First-principles data

monoclinic germanium ditelluride in #14 was studied in r²SCAN+D4, where its unit-cell volume equals 835.0 Å³ and its number of formula units Z equals 8.

Within r2SCAN meta-GGA, cubic Na6RhH8 in #225 is found to have a unit-cell volume (Z = 4) of 787.8 Å³.

Within r2SCAN meta-GGA, tetragonal ScZrN2 in #129 is found to have a unit-cell volume (8 atoms) of 93.68 Å³.

orthorhombic LiCa2Pt2 in #71 was studied in r2SCAN meta-GGA, where its volume of the conventional unit cell (10 atoms) equals 207.5 Å³.

Within r²SCAN+D4, orthorhombic Ag13Cd3 in #38 is found to have a volume of the conventional unit cell (Z = 2) of 560.6 Å³.

trigonal AgBiAsI in #156 was studied in PET-OMat-S (machine-learned potential), where its unit cell volume equals 119.4 Å³ and its number of atoms in the cell equals 4.

Within EAM (force field), tetragonal FePt6Ag in #123 is found to have a unit cell volume (8 atoms) of 115.9 Å³.

orthorhombic Sr2HfTiO6 in #38 was studied in r2SCAN meta-GGA, where its unit cell volume equals 262.5 Å³ and its number of formula units Z equals 2.

Within HISS, orthorhombic Cu2PbTe3 in #44 is found to have a unit cell volume of 353.7 Å³ and a number of formula units Z of 2.

Within DFT (PBEsol), hexagonal Fe3Rh3Si2Ge in #174 is found to have a unit cell volume of 118.8 Å³, a number of atoms in the cell of 9 and a volume per atom of 13.20 Å³.

CuPd3 in I4/mmm was studied in OFR2, where its cell volume equals 111.2 Å³ and its number of atoms in the cell equals 8.

Within MACE-MPA-0 (machine-learned potential), Mg3Zn2O5 in C2/m is found to have a volume of the conventional unit cell of 197.2 Å³, a number of formula units Z of 2 and a volume per atom of 9.862 Å³.

Within r2SCAN meta-GGA, orthorhombic MgGa2 in #65 is found to have a unit cell volume (Z = 4) of 216.6 Å³.

Within r²SCAN+D4, GdB6 in Pm-3m is found to have a conventional cell volume of 68.32 Å³ and a number of formula units Z of 1.

Pb4Sn3Te7 in R3m was studied in DFT (PBEsol), where its volume of the unit cell (hexagonal axes) equals 1363 Å³ and its number of atoms in the cell equals 42.

Within r2SCAN meta-GGA, orthorhombic Cs2KOsO4(O2) in #44 is found to have a unit cell volume (Z = 2) of 379.2 Å³.

Within r²SCAN+U, orthorhombic Ni(O2)F in #20 is found to have a unit-cell volume of 158.9 Å³, a number of atoms in the cell of 16 and a volume per atom of 9.930 Å³.

Within r2SCAN meta-GGA, cubic ZnRh2Ga in #225 is found to have a unit cell volume (16 atoms) of 213.4 Å³ and a volume per atom of 13.33 Å³.

Within DFT (PBEsol), SrCd2O3 in P-3m1 is found to have a unit cell volume (Z = 1) of 84.48 Å³.

Within HSE06+D3, rhombohedral magnesium cyanamide in #166 is found to have a volume of the conventional unit cell (hexagonal axes, 12 atoms) of 127.2 Å³ and a volume per atom of 10.60 Å³.

orthorhombic MgAuZn in #74 was studied in optB86b-vdW, where its unit cell volume (12 atoms) equals 208.3 Å³ and its volume per atom equals 17.36 Å³.

MgLa2Hg3 in P4/mmm was studied in DFT (PBEsol), where its unit cell volume equals 150.4 Å³ and its number of formula units Z equals 1.

rhombohedral CeIn2GaI6 in #146 was studied in r²SCAN+U, where its volume of the conventional unit cell (hexagonal axes, 30 atoms) equals 1377 Å³ and its volume per atom equals 45.91 Å³.

Within DFT (PBEsol), trigonal Sc2Ru3Sn in #164 is found to have a volume of the conventional unit cell (6 atoms) of 95.40 Å³.